Simulation summary

Q: What does r2SCAN meta-GGA give for CHfTeZr (space group P-6m2)?
A: The unit cell volume is 143.2 Å³ and the number of formula units Z is 2.

Q: What does Stillinger-Weber (force field) give for CdS7Zn6 (space group R3m)?
A: The unit cell volume (hexagonal axes) is 858.9 Å³ and the number of formula units Z is 3.

Q: What does r2SCAN meta-GGA give for Zr2MoC3 (space group P-3m1)?
A: The unit cell volume (Z = 1) is 72.12 Å³ and the volume per atom is 12.02 Å³.

Task: estimate the r2SCAN meta-GGA result for HfSiO4 (space group I41/amd).
Answer: unit cell volume (Z = 4) 258.0 Å³ and volume per atom 10.75 Å³

Task: estimate the r2SCAN meta-GGA result for Ba3Sn2GeF18 (space group R32).
Answer: unit cell volume (hexagonal axes, 72 atoms) 1244 Å³ and volume per atom 17.27 Å³

Q: What does DFT (PBEsol) give for CaMgO2 (space group Pmmn)?
A: The unit cell volume is 92.18 Å³ and the number of formula units Z is 2.

Task: estimate the r2SCAN meta-GGA result for C3Hf4Si (space group P6_3/mmc).
Answer: unit cell volume 224.2 Å³, number of formula units Z 2 and volume per atom 14.01 Å³

Task: estimate the r2SCAN meta-GGA result for CaRu2SiP (space group Fmm2).
Answer: unit cell volume (20 atoms) 327.1 Å³

Task: estimate the DFT (PBEsol) result for O6PbTi2Zr (space group P4/mmm).
Answer: unit cell volume (Z = 1) 114.0 Å³ and volume per atom 11.40 Å³

Task: estimate the HSE06 hybrid DFT result for Al4Mo (space group I4/m).
Answer: unit cell volume (Z = 2) 150.9 Å³

Q: What does r2SCAN meta-GGA give for Mo4Nb (space group I4/mmm)?
A: The unit cell volume is 160.8 Å³ and the number of atoms in the cell is 10.

Q: What does GFN1-xTB (tight binding) give for WMoS4 (space group P-6m2) (remark: doubtful: it relaxed to a cell whose proportions differ from the given one's by over 8%)?
A: The unit cell volume is 103.8 Å³ and the number of formula units Z is 1.